DFT results

Compound; Space group; Theory; Remark; net spin moment [Bohr magnetons per atom]
Ga16PdSr7Te16Se16; #5; HSEsol; -; 0.00
Ni6Y3N; #11; DFT-r2SCAN; the magnetic order is undecided; 0.02